Calculated properties

1. potassium palladium oxide K2PdO2 (space group Immm): r2SCAN electron mass (along b) 1.7 m_e, electron mass (along a) 3.6 m_e
2. ZnTiAs2O6 (space group Cm): r2SCAN gap slope with pressure 35.0 meV/GPa, theoretical gap slope with log volume -1.94 eV, theoretical least direct gap slope with log volume -0.78 eV, hydrostatic bulk modulus 55.4 GPa
3. 3R-CaGe2 (space group R-3m), (10-14) surface, outermost layer Ge, subsurface Ca: r2SCAN surface energy 0.84 J/m²
4. Zr2CSi (space group P63/mmc): PET-OMAD-S (machine-learned potential) lowest optical phonon at the zone centre (negative if imaginary) 84.01 cm⁻¹
5. Pd3Hf intermetallic (space group Pm-3m): PBEsol elastic constant C44 114.3 GPa, Poisson's ratio (Hill average) 0.296, longitudinal speed of sound in a polycrystal 5.014 km/s, transverse speed of sound in a polycrystal 2.701 km/s, elastic Debye temperature 360.8 K
6. LaPd2Al8 intermetallic (space group C2/m): r2SCAN elastic constant (C46) -20.7 GPa
7. Mn2RuGa (space group P4/mmm), at 4 GPa: MACE-MPA-0 (machine-learned potential) (remark: doubtful: it relaxed to a cell whose proportions differ from the given one's by over 8%) volume 13.3 Å³ per atom
8. TiRhSn (space group P63/mmc): r2SCAN elastic constant (C11) 273 GPa, elastic constant (C12) 165 GPa, elastic constant (C13) 92.2 GPa, elastic constant (C33) 217 GPa, elastic constant (C44) 34.2 GPa